Computed values

1. chromium disilicide [No. 70], at T = 600 K: r2SCAN meta-GGA median phonon MFP for thermal transport 10 nm, thermal-conductivity-weighted median phonon group velocity 4.3 km s⁻¹, thermal-conductivity-weighted median phonon lifetime 2.9 ps
2. NiCr2GeO6 [R3], at 600 K: r2SCAN+U median phonon MFP for thermal transport 40 nm, thermal-conductivity-weighted median phonon group velocity 4.3 km s⁻¹, thermal-conductivity-weighted median phonon lifetime 7.8 ps
3. Al2Te2Se [Imm2], at 300 K: r2SCAN+rVV10 median phonon MFP for thermal transport 53 nm, thermal-conductivity-weighted median phonon group velocity 1.8 km s⁻¹, thermal-conductivity-weighted median phonon lifetime 28 ps
4. BaMn$_{2}$O(PO$_{4}$)$_{2}$ [No. 5], at T = 600 K: r2SCAN+U median phonon MFP for thermal transport 5.3 nm, thermal-conductivity-weighted median phonon group velocity 2.5 km s⁻¹, thermal-conductivity-weighted median phonon lifetime 2.4 ps